First-principles data

Task: estimate the r2SCAN meta-GGA result for ThCo2As2 (space group P4/nmm).
Answer: average volume per atom 16.2 A^3/atom

Q: What does HSEsol give for Ta2NbVN4 (space group Pmm2)?
A: The average volume per atom is 10.0 A^3/atom.

Task: estimate the r2SCAN meta-GGA result for LaFe2SiC (space group Cmcm).
Answer: average volume per atom 15.1 A^3/atom

Task: estimate the r2SCAN meta-GGA result for Hf2Pt3Cu3 (space group Pmmm) (external pressure of 3 GPa).
Answer: average volume per atom 15.0 A^3/atom